Calculated properties

Task: estimate the r²SCAN result for Nb3PdAu (space group I4mm).
Answer: density of states at the Fermi level 0.52 per eV per atom

Q: What does LDA (VWN) give for Np (space group Im-3m)?
A: The N(E) within ~0.2 eV of E_F is 3.316 states/eV per atom and the average Fermi velocity is 2.956 10⁵ m/s.

Task: estimate the r2SCAN+rVV10 result for cubic silver(110)/tetragonal InGaP2(112) [zincblende (110)], fit 2.
Answer: shortest nearest-neighbour distance across the interface 2.45 angstrom and interface dipole -0.488 eV

Q: What does r²SCAN give for NiCu2Al6 (space group #71)?
A: The modulus of elasticity in shear is 60.0 GPa, the modulus of elasticity is 152 GPa, the Poisson's ratio (μ) is 0.27, the crystallographic density D_x is 4.14 g/cm3, the bulk modulus B is 111 GPa and the universal elastic anisotropy index is 0.04.